Computed values

At the DFT (r2SCAN) level, NbCo2B2 in P21/m shows a L* (CIELAB colour) of 79, an a* coordinate in CIELAB color space of 1, a CIELAB b* of 3 and a colour coordinate C* (CIELAB) of 3.
At the DFT (r2SCAN) level, PdAgSb4 in #14 shows a L* (CIELAB colour) of 84, an a* coordinate in CIELAB color space of 0.00, a CIELAB b* of -2 and a colour coordinate C* (CIELAB) of 2.